Simulation summary

Formula; Symmetry; Method; Result
Ba2Al; C2/m; r2SCAN; "volume of the unit cell 579.7 Å³; number of formula units Z 4"
La3Mn2N6; I4/mmm; r2SCAN; "unit cell volume 300.3 Å³; number of formula units Z 2"